Calculated properties

With hybrid DFT (HSE06), we obtain for Tb₃NS₃ in Pnma, no. 62 a ρ_calc of 6.57 g/cm3 and a formation energy with respect to competing phases of 7 meV atom⁻¹.

Calculations on Er2Mn2Fe15 in R-3m with DFT (r2SCAN) yield a ρ_calc of 8.12 g/cm3, a formation energy with respect to competing phases of 56 meV atom⁻¹ and a density of states at the Fermi energy of 0.71 per eV per atom.